Calculated properties

orthorhombic Ba6Mn5O16 in Cmce, No. 64, (010) slab, outermost layer BaO (out of BaMnO), subsurface MnO, 2 O, BaO, Mn (out of BaMnO) and BaO, from the bulk band edges
functional: r²SCAN+U
E_vac − E_CBM: 1.44 eV

rhombohedral Y3ZrO6 in R-3, No. 148, (21-34) slab, outermost layer Y, subsurface YO2, Y and Zr2O8, from the bulk band edges
functional: DFT-HSE06
E_vac − E_CBM: 2.62 eV

monoclinic C12H8Cl2FeN4 in P21/c, No. 14, (001) slab, outermost layer a half-occupied layer of H, subsurface a half-occupied layer of H, C, CH, C, Cl, N, H, N, C, C, FeC2, C, C, N, H, N, Cl, C, CH, C, 2 H, 2 H and C, from the bulk band edges
functional: r²SCAN+rVV10
E_vac − E_CBM: 3.12 eV

orthorhombic Ca5Te3O14 in Cmce, No. 64, (110) slab, outermost layer O, subsurface Ca, from the bulk band edges
functional: DFT-r2SCAN
E_vac − E_CBM: 2.18 eV

cubic ordered In0.25Al0.75Sb in P-43m, No. 215, (110) slab, outermost layer InAlSb2, subsurface Al2Sb2, from the bulk band edges
functional: r²SCAN+rVV10
E_vac − E_CBM: 3.80 eV

Er3CuSiS7 in P63, (11-20) surface, ending in Er over ErS, from the bulk band edges
functional: DFT-HSE06
remark: 4f levels left out
E_vac − E_CBM: 2.23 eV

Ga4SnSb2Se in I-42m, (001) surface, ending in half a plane of Ga over 2 Sb, from the bulk band edges
functional: DFT-HSE06
E_vac − E_CBM: 3.95 eV

hexagonal YScO3 in P63/mmc, No. 194, (10-12) slab, outermost layer a half-occupied layer of O, subsurface ScO, from the bulk band edges
functional: DFT-r2SCAN
E_vac − E_CBM: 2.56 eV

monoclinic YSc3O6 in P21/m, No. 11, (30-1) slab, outermost layer 2 O, subsurface O, from the bulk band edges
functional: DFT-r2SCAN
E_vac − E_CBM: 3.47 eV

huntite-type YGa3(BO3)4, (01-12) slab, outermost layer O, subsurface GaBO (out of YGaB2O2), O and O, from the bulk band edges
functional: DFT-HSE06
E_vac − E_CBM: 1.78 eV

rhombohedral NaGdSe2 in R-3m, No. 166, (10-11) slab, outermost layer a half-occupied layer of Na, subsurface Se, from the bulk band edges
functional: DFT-HSE06
E_vac − E_CBM: 2.81 eV

hexagonal K6CdO4 in P63mc, No. 186, (11-20) slab, outermost layer K (out of KO), subsurface O (out of KO) and K, from the bulk band edges
functional: DFT-r2SCAN
E_vac − E_CBM: -0.08 eV

TiS2 in P63mc, sheet, 3 layers
functional: DFT-r2SCAN
remark: doubtful: the smearing may have much effect on the result
E_vac − E_CBM: 5.83 eV

tetragonal MgNiO2 in P4/mmm, No. 123, (110) slab, outermost layer MgNiO2, subsurface MgNiO2, from the bulk band edges
functional: r²SCAN+U
E_vac − E_CBM: 1.59 eV

hexagonal LiEu4(CN2)3I3 in P63/mmc, No. 194, (11-21) slab, outermost layer N, subsurface C (out of LiC3) and N, from the bulk band edges
functional: DFT-HSE06
E_vac − E_CBM: 2.21 eV

Sr2ZnPAs, slab cut parallel to the (100) plane, roughly 14 angstroms thick, using the ordered phase's crystallographic axes
functional: DFT-r2SCAN
E_vac − E_CBM: 2.37 eV